* Cl3 Li1 V1 in P6322, element: V: PBEsol+U+V (U and V by linear response) maximum local magnetic moment (PBEsol+U+V) 2.48 Bohr magnetons
* Nb1 O6 Os1 Rb2 in P63mc, element: Os: PBEsol+U+V (U and V by linear response) maximum local magnetic moment (PBEsol+U+V) 1.25 Bohr magnetons
* MnCuP in P42/mmc, element: Mn: PBEsol+U+V (U and V by linear response) maximum local magnetic moment (PBEsol+U+V) 4.02 Bohr magnetons
* Ca2 O6 Re1 Ti1 in P21/c, element: Re: PBEsol+U+V (U and V by linear response) maximum local magnetic moment (PBEsol+U+V) 1.36 Bohr magnetons
* Rb3Mn2Pd2F12 in Cm, element: Pd: PBEsol+U+V (U and V by linear response) maximum local magnetic moment (PBEsol+U+V) 4.15 Bohr magnetons